Si2CP4 [Aea2, #41], +1.8% shear strain between [010] and [100]
functional: sX-LDA
computed band-gap energy: 0.20 eV